First-principles data

DFT (r2SCAN) gives Pd1 Sn6 Sr2 [Cmce] (partner: MgO(001)) a work of adhesion to the (001) face of MgO calculated with the r²SCAN meta-GGA of 0.30 J m-2 and a r2SCAN ratio of work of adhesion on MgO(001) to work of cohesion of 0.20.